First-principles data

Q: What does r2SCAN+U give for cubic double perovskite La₂CoFeO₆?
A: The energy separation to the next valence band of the same spin is 0.00 eV.

Task: estimate the r2SCAN+rVV10 result for RbGd2CuSe4 (Cmcm).
Answer: energy separation to the next valence band of the same spin 0.07 eV